DFT results

Crystal  Space group  Case  Method  Remark  Enthalpy of formation [eV per atom]  measured
CaPtNiSi2  No. 119  -  PBEsol  -  -0.8  -
Mo5Ge3  No. 140  -  r²SCAN  -  -0.1  -
SrMg2ReN4  No. 31  -  r²SCAN  -  -0.8  -
SrSnTa2O8  C2/c  no spin  r²SCAN+rVV10  -  -3.0  -
Au2InAlS2Se2  No. 5  -  LAK  doubtful: it includes the strain energy of another functional's geometry  -0.6  -
Ag2HgGeF8  P2/m  -  r²SCAN  -  -1.9  -
Dy2Ru3Ga9  No. 63  -  r²SCAN  -  -0.6  -
low-temperature phase MnBi  P63/mmc  -  r²SCAN  -  0.0  formation enthalpy = -20.1 kJ/mol (NiAs type, 298 K)
SrZn3  R-3m  -  HSE06  doubtful: it includes the strain energy of another functional's geometry  -0.2  -
Co4NiAl5  No. 123  -  r²SCAN+rVV10  -  -0.6  -
YSc4S6  No. 63  -  r²SCAN  -  -2.2  -
CeCm5N6  No. 12  -  r²SCAN  -  -1.6  -
NiSe  No. 176  -  HSE06  doubtful: it includes the strain energy of another functional's geometry  -0.2  NiSe (phase not stated): formation enthalpy = -74.893 kJ/mol, or -0.38811 eV/atom
SrMnSn3  No. 221  -  HSE06  not the ground state  0.0  -
NaAgNpSe3  No. 63  -  r²SCAN+rVV10  -  -1.2  -
C2H8Li2N10O3  No. 2  -  r²SCAN+rVV10  -  -0.5  -
Pd9AgSb2  No. 123  -  r²SCAN  -  -0.3  -
CoNiCuGe  No. 216  -  r²SCAN  -  -0.1  -
Sr3Pt4Al4  Cmcm  -  r²SCAN  -  -1.0  -
CsTmS2  No. 194  -  MACE-MPA-0 (machine-learned potential)  -  -1.8  -
Mg2Ag7ZnSb2  No. 65  -  r²SCAN  -  -0.1  -
Ni(BF4)F  C2/c  -  r²SCAN+U+rVV10  -  -2.7  -
WNi6In  No. 123  -  SCAN  doubtful: it includes the strain energy of another functional's geometry  0.0  -
K2MgCl2I2  No. 139  -  optB88-vdW  -  -2.2  -